Calculations on Li5Ho3(CN2)7 (C2/m) with r2SCAN+rVV10 yield a shear modulus G of 14 GPa and a modulus of elasticity in tension of 39 GPa.
With r2SCAN, we obtain for VSiN2 (R-3m) a shear modulus G of 228 GPa and a modulus of elasticity in tension of 533 GPa.
With PBE, we obtain for orthorhombic TaOsSi (Pnma) a shear modulus G of 113 GPa and a modulus of elasticity in tension of 297 GPa.
Calculations on hexagonal LaIrIn (P6̄2m) with PBE yield a shear modulus G of 30.3 GPa and a modulus of elasticity in tension of 82 GPa.
Calculations on LaB3O6 (P21) with PBE yield a shear modulus G of 99 GPa and a modulus of elasticity in tension of 240 GPa.
Calculations on LiScS2 (C2) with r2SCAN yield a shear modulus G of 46 GPa and a modulus of elasticity in tension of 112 GPa.
With r2SCAN, we obtain for cubic Ra₂YBiO₆ (Fm3̄m) a shear modulus G of 76.4 GPa and a modulus of elasticity in tension of 190 GPa.
With PBE, we obtain for orthorhombic Zr₃Si₂B₄ (Immm) a shear modulus G of 140 GPa and a modulus of elasticity in tension of 333 GPa.
With r2SCAN, we obtain for monoclinic Na₂Sr₂Ti₄VSi₂O₁₆(PO₄) (Pc) a shear modulus G of 45 GPa and a modulus of elasticity in tension of 110 GPa.
With r2SCAN+rVV10, we obtain for trigonal lead dioxide (P3̄m1) a shear modulus G of 30 GPa and a modulus of elasticity in tension of 78 GPa.
With r2SCAN+rVV10, we obtain for tetragonal InClF₂ (P4₂/mnm) a shear modulus G of 23 GPa and a modulus of elasticity in tension of 58 GPa.
Calculations on cubic TlCuS (P2₁3) with r2SCAN+rVV10 yield a shear modulus G of 11 GPa and a modulus of elasticity in tension of 30 GPa.
With r2SCAN, we obtain for monoclinic Er₂Te₄O₁₁ (C2/c) a shear modulus G of 44 GPa and a modulus of elasticity in tension of 108 GPa.
Calculations on orthorhombic Li₂MgSiS₄ (Pmn2₁) with r2SCAN yield a shear modulus G of 19 GPa and a modulus of elasticity in tension of 51 GPa.
When MgF2 (P42/mnm) is measured, the shear modulus is 54.5 GPa (polycrystal) and the Young's modulus is 140 GPa (single crystal). With PBE, we obtain for rutile magnesium fluoride (P4₂/mnm) a shear modulus G of 49 GPa and a modulus of elasticity in tension of 125 GPa.
With r2SCAN, we obtain for La2ZrS5 (Pbam) a shear modulus G of 37 GPa and a modulus of elasticity in tension of 96 GPa.
Calculations on rhombohedral TiW₄C₅ (R3m) with r2SCAN yield a shear modulus G of 253 GPa and a modulus of elasticity in tension of 620 GPa.
With r2SCAN, we obtain for cubic VCo (Pm3̄m) a shear modulus G of 106 GPa and a modulus of elasticity in tension of 272 GPa.
With PBE, we obtain for full-Heusler Co₂ZrGa (Fm3̄m) a shear modulus G of 70.4 GPa and a modulus of elasticity in tension of 185 GPa.
With r2SCAN, we obtain for orthorhombic IrCuB (Fdd2) a shear modulus G of 72 GPa and a modulus of elasticity in tension of 193 GPa.
With r2SCAN+rVV10, we obtain for hexagonal Pa₅SiSb₃ (P6₃/mcm) a shear modulus G of 69.7 GPa and a modulus of elasticity in tension of 173 GPa.
Calculations on cubic MgZrAu₂ (Fm3̄m) with PBE yield a shear modulus G of 34 GPa and a modulus of elasticity in tension of 94 GPa.
Calculations on tetragonal TcGaSi (P4/nmm) with r2SCAN yield a shear modulus G of 156 GPa and a modulus of elasticity in tension of 371 GPa.
Calculations on hexagonal MgNi₃B₂ (P6/mmm) with r2SCAN yield a shear modulus G of 97 GPa and a modulus of elasticity in tension of 251 GPa.